Computed values

Ni2Cu4SiGeO10 [Cm] by r2SCAN -> cell volume V (36 atoms) 412.4 Å³
C5H8O4 [C2/c] by r²SCAN+rVV10 -> cell volume V (Z = 4) 547.4 Å³
AuTaTi2 [Ama2] by r2SCAN -> cell volume V (Z = 4) 268.6 Å³
GaBiO3 [R3c] by PET-OMAD-S (machine-learned potential) -> cell volume V (hexagonal axes) 361.1 Å³, number of formula units Z 6
PdCr2V [Ama2] by r2SCAN (remark: doubtful: the cells may be in different spin or electronic states, so their differences needn't come from the stated change) -> cell volume V 215.4 Å³, number of formula units Z 4
scandium(III) sulfide [P-1] by r2SCAN -> cell volume V 640.8 Å³, number of formula units Z 6
HgSb2S4 [C2/m] by r²SCAN+D4 -> cell volume V (Z = 2) 399.6 Å³
NbOFBr2 [C2] by SevenNet-l3i5+D3(BJ) (machine-learned potential) -> cell volume V 464.3 Å³, number of atoms in the cell 20, volume per atom 23.21 Å³